Calculations on ZnPb2Se3 (space group P-3m1) with vdW-DF-C09 yield an elastic constant C33 of 91.19 GPa, an elastic constant C44 of 35.16 GPa, a Poisson's ratio (Hill average) of 0.331, a longitudinal speed of sound in a polycrystal of 3.426 km/s, a transverse speed of sound in a polycrystal of 1.721 km/s and an elastic Debye temperature of 195.4 K. With HSE06 + SOC, we obtain for electrons in the conduction band of TlSe-type In₀.₅Ga₀.₅Se a Seebeck coefficient at 600 K (doping 1e+18 per cm³) of 8 μV/K, a Seebeck coefficient at 600 K (doping 1e+19 per cm³) of -75 μV/K and a Seebeck coefficient at 600 K (doping 1e+20 per cm³) of -102 μV/K. Calculations on Cr(SeO3)F (space group P-1) with r2SCAN+U yield an electron density of states mass of 2.9 m_e, an effective density of conduction states at 300 K of 1.2e+20 per cm³, a distance to the next conduction band of its spin of 0.04 eV, a hole mass of 6.0 m_e, a hole density of states mass of 8.6 m_e and an effective density of valence states at 300 K of 6.3e+20 per cm³. With r2SCAN meta-GGA, we obtain for Ag₅CsF₈ (space group #12) a field gradient Vzz (Cs) of -7.89 ×10²¹ V/m², a field gradient's asymmetry (Cs) of 0.28, a quadrupole coupling size (Cs) of 0.654 MHz and a highest NQR line (Cs) of 0.139 MHz. With r2SCAN meta-GGA, we obtain for Rh₇Mg₄Sb₆ (space group #229) a states at the Fermi level per eV per atom of its element (Rh 4d) of 0.34, a states at the Fermi level per eV per atom of its element (Sb 5s) of 0.043 and a states at the Fermi level per eV per atom of its element (Sb 5p) of 0.20. With r2SCAN+rVV10, we obtain for a (001)-oriented ZrLa₂S₅ surface (space group #62) a surface ionization energy of 6.2 eV. With r2SCAN with HSE06 band edges, we obtain for F_O in calcium gallate (space group #33) (lattice site 4a (0.09 0.13 0.52), growth environment most favourable for its incorporation) a formation energy with Fermi level in mid gap of 0.10 eV. With r2SCAN meta-GGA, we obtain for LuSF (space group #166) (at T = 600 K) a lattice thermal conductivity of 2.7 W/(m K), an isotopically pure lattice thermal conductivity of 2.7 W/(m K), a lattice thermal conductivity in 100 nm grains of 2.1 W/(m K), a lattice thermal diffusivity of 1.2 mm²/s, an isochoric heat capacity of 2.20 MJ/(m³ K) and a heat capacity weighted anharmonic linewidth percent of frequency of 7.3. With vdW-DF-C09, we obtain for IrSr₃O₆ (space group #225) a net magnetic moment of 0.2 μB/atom. Calculations on C₁₄H₁₆CoN₆O₄S₂ (space group #2) with r2SCAN+rVV10 yield a field gradient Vzz (Co) of -12.4 ×10²¹ V/m², a field gradient's asymmetry (Co) of 0.79, a quadrupole coupling size (Co) of 126 MHz, a highest NQR line (Co) of 25.2 MHz, a field gradient Vzz (S) of 21.7 ×10²¹ V/m² and a field gradient's asymmetry (S) of 0.10. Calculations on C14H13CoNO7 (space group P-1) with r2SCAN+rVV10 yield a mean electron effective mass of 3.20 m_e. Calculations on FeNaRb₂O₄ (space group #5) with r2SCAN+U shifted to the HSE06 gap yield a refractive index at 589 nm (along b) of 1.86, a refractive index at 589 nm (at 5° from a) of 1.89 and a refractive index at 589 nm (nearly perpendicular to the ab plane) of 2.05. Calculations on Ga₅Rh₂Sr (space group #71) with r2SCAN meta-GGA yield an elastic constant (C44) of 31.7 GPa, an elastic constant (C55) of 29.4 GPa and an elastic constant (C66) of 44.3 GPa. With SG4, we obtain for ordered Sr₀.₅Ca₀.₅N₆ (space group #22) a volume of 14 Å³/atom. Calculations on GaAg₈ (space group #139) with r2SCAN meta-GGA yield a shear modulus of 26.8 GPa, a Young's modulus of 73.8 GPa, a Poisson ratio of 0.38, a density of 10 g/cm³, a hydrostatic bulk modulus of 102 GPa and a universal anisotropy index of 2.0. Calculations on Pt₁₂CrTi₃ (space group #123) with r2SCAN meta-GGA (remark: metallic, and in good metals electrons carry most of the heat) yield a bulk over shear modulus of 2.26, a longitudinal sound speed of 4.75 km/s, a transverse sound speed of 2.51 km/s, a mean sound speed of 2.80 km/s, a Debye temperature of 338 K and a minimum lattice thermal conductivity of 0.89 W/(m K).